Simulation summary

With DFT (r2SCAN), we obtain for BaY2PdO5 (P4/mbm) a strongest Raman line of 700 cm-1, a strongest Raman line percent of area of 39, a strongest Raman line efficiency of 250 ×10⁻⁹ per cm per sr, a total Raman efficiency of 630 ×10⁻⁹ per cm per sr and a mean electronic permittivity of 5.05.